DFT (PBE) run on wurtzite ZnS, +0.8% equibiaxial strain in (0001) finished: energy relative to the unstrained cell = 1.075 meV/atom, mean in-plane stress, positive in tension = 1.120 GPa
r2SCAN meta-GGA run on ZrTa2O6 (space group P42/mnm) finished: formation energy = -3.1 eV per atom
DFT (PBEsol) run on rock-salt LiCl (remark: doubtful) finished: mean Grüneisen parameter at 300 K = 1.855 [lab value: Grüneisen parameter 1.809 (rock salt, 295 K, from measured expansion, bulk modulus and Cp, ultrasonic pulse)]
r2SCAN meta-GGA run on Y3Tl4Ge (space group I4/mcm) finished: net magnetic moment = 0.0 μB per atom
GW (G0W0@PBE) run on In2O3 (space group P-3m1) finished: computed band gap = 1.4 eV [lab value: In2O3 (cubic, Ia-3): band gap 2.6 eV (indirect, forbidden)]
DFT (PBEsol) run on MgCuAl (space group F-43m) finished: density = 3.62 g/cm³, states at Fermi level = 0.41 per eV per atom
r2SCAN+rVV10, from the optical spectrum run on Na4BaTe2 (space group Pm), wavelength: 1550, thickness: 10 finished: plasma energy of the free electrons = 2.07 eV
r2SCAN+rVV10 run on ZrTe2Br2 (space group C2/m) finished: volume = 31 Å³ per atom
r2SCAN meta-GGA run on face-centered cubic Hf finished: density of states within about 0.2 eV of the Fermi level = 1.347 states/eV per atom, mean Fermi velocity = 4.619 10⁵ m/s, Drude plasma energy (mean over directions) = 6.084 eV, resistivity times mean free path, ρλ (mean over directions) = 6.789 10⁻¹⁶ Ω m²
r2SCAN meta-GGA run on Ba2PdO3 (space group Immm) finished: density = 6.78 g/cm³, energy above competing phases = -72 meV/atom, cohesive energy = 4.98 eV/atom
r2SCAN+rVV10 run on chalcopyrite AgGaSe2 (space group I-42d) finished: density = 5.69 g/cm³, energy above competing phases = -28 meV/atom, cohesive energy = 3.42 eV/atom [lab value: density 5.84 g/cm³ (chalcopyrite, X-ray), cohesive energy 3.651 eV per atom (mass spectrometry)]
r2SCAN meta-GGA run on KNaS (space group P-62m) finished: volume = 25 Å³ per atom
PET-OMAD-S (machine-learned potential) run on InAl2P2N (space group I-4m2) finished: elastic constant C11 = 167.1 GPa, elastic constant C12 = 62.98 GPa, elastic constant C13 = 81.88 GPa, elastic constant C33 = 100.6 GPa, elastic constant C44 = -18.34 GPa
HSE06 hybrid DFT run on ArTl2BaO2 (space group R-3m) finished: computed band gap = 2.9 eV
DFT (PBEsol) run on zinc-blende AlAs (space group F-43m) finished: bulk modulus = 72 GPa [lab value: bulk modulus 77 GPa (zincblende)]
DFT (PBE) run on KLiMoO4 (space group P63) finished: formation energy = -2.2 eV per atom
DFT (PBE) run on Th3Pt3Bi4 (space group I-43d) finished: density = 13.51 g/cm³, energy above competing phases = -114 meV/atom, cohesive energy = 5.47 eV/atom
r2SCAN meta-GGA run on LaBeO(BO3) (space group P3) finished: volume = 11 Å³ per atom
LAK run on KTaO3 (space group Pm-3m), at 5 GPa finished: mean electron effective mass = 0.44 electron masses [lab value: KTaO3 (perovskite, Pm-3m) at ambient pressure: electron mass 0.8 m_e (density-of-states, Seebeck coefficient)]
r2SCAN+rVV10 run on RbGeCl2F (space group Cm) finished: volume = 28 Å³ per atom
r2SCAN+U run on RbCoCl4 (space group I41/a) finished: volume = 31 Å³ per atom
DFT (PBEsol) run on ordered KTa0.5Nb0.5O3 (space group Fm-3m) finished: mean electronic relative permittivity = 6.003, long-wavelength refractive index (mean over directions) = 2.450, birefringence (extraordinary less ordinary index) = 0.000 [lab value: KTa0.5Nb0.5O3 (alloy): refractive index 2.275 (film, at 488 nm)]
r2SCAN+D4 run on HCl (space group P213) finished: field gradient Vzz at Cl = 30.57 10²¹ V/m², asymmetry η of the gradient at Cl = 0.00, quadrupole resonance frequency of ³⁵Cl = 30.20 MHz, quadrupole coupling of ³⁵Cl = 60.40 MHz
r2SCAN meta-GGA run on Ba2PBr (space group R-3m) finished: electronic permittivity by r2SCAN = 5.14